crystal; space group; method; result
rhombohedral silver antimony ditelluride; -; r²SCAN+rVV10; "Ag 4d PDOS per atom integrated over occupied states 9.9; silver 4d band centre (filled states only, Fermi level at zero) -4.47 eV; Sb 5s PDOS per atom integrated over occupied states 1.9; antimony 5s band centre (filled states only, Fermi level at zero) -9.10 eV; Sb 5p PDOS per atom integrated over occupied states 2.7; Te 5s PDOS per atom integrated over occupied states 1.9"
Pt6Cu2Al; P42/mnm; DFT (r2SCAN); "absorptive part of the interband relative permittivity at 3 eV 12; absorptive part of the interband relative permittivity at 5 eV 5.5"
Na2ZnSn3; Cm; DFT (r2SCAN); "bare conduction-electron plasma energy Ep 2.48 eV; smallest principal Drude plasma energy ħω_p 1.85 eV; ħω of the lowest plasmon 11.89 eV; solar absorptance αs (opaque) 46 %; VLT (10 nm film) 17 %; hyperbolic spectral bandwidth Δ(ħω) 0.00 eV"
Ga2SeTe2; Imm2; DFT-PBEsol; E_form -0.4 eV per atom